## YHBrI in P-3m1, isolated sheet, 1 layer
r2SCAN+rVV10 results
cleavage energy: 0.23 J/m2